GdCo2B2 (I4/mmm) by DFT (r2SCAN) => mean Bader atomic volume of gadolinium 16.0 Å³, mean Bader atomic volume of cobalt 11.2 Å³, mean Bader atomic volume of boron 10.8 Å³
monoclinic HfO2 (P21/c), Hf vacancy by DFT (r2SCAN) (remark: v_Hf(-4) may not be converged) => metastable (3-/4-) transition level above the valence band 1.15 eV
copper chromite (CuCr₂O₄) (I4₁/amd, #141) by r2SCAN+U, harmonic => lowest optical phonon frequency at Γ from r2SCAN+U (negative if imaginary) 50 1/cm, highest Γ-point phonon frequency without LO-TO splitting (r2SCAN+U) 646 1/cm, minimum phonon frequency over cell-doubling q-points calculated with r2SCAN+U (negative values indicate imaginary modes) 50 1/cm, largest imaginary phonon frequency (r2SCAN+U, reported as negative, 0 if none) 0 1/cm, phonon ω_max (r2SCAN+U) 648 1/cm, mean phonon wavenumber at the r²SCAN+U level 392 1/cm
Y₃P₂Se (Immm, #71) by DFT (r2SCAN) => Bader partial charge averaged over Y sites 1.82 e, Bader partial charge averaged over P sites -1.98 e, Bader partial charge averaged over Se sites -1.50 e
cesium thorium sulfide CsThS₃ (C2/m, #12) by r2SCAN+rVV10 => magnitude of the Th quadrupole coupling constant 997 MHz, highest NQR transition frequency for Th 279 MHz
SrPtAl₁₁ intermetallic (C2/m, #12) by DFT (r2SCAN) => 4d-projected local density of states at the Fermi level per eV per strontium atom 0.30, 5d-projected local density of states at the Fermi level per eV per platinum atom 0.21, 3p-projected local density of states at the Fermi level per eV per aluminum atom 0.23
amorphous Zn69In24W7 oxide by r2SCAN+rVV10 (remark: a learned potential made the glass) => Cahill minimum lattice thermal conductivity at room temperature 0.87 W/m-K, Cahill–Pohl κ_min in the high-temperature limit 0.96 W/m-K, longitudinal speed of sound 4.77 km s⁻¹, shear sound velocity 2.30 km s⁻¹
double perovskite InNaCs₂Br₆, neutral O interstitial, 30-atom host supercell, chemical potentials taken from the elemental phases by r2SCAN+D4 (remark: doubtful: it includes the strain energy of another functional's geometry) => ΔEf 0.47 eV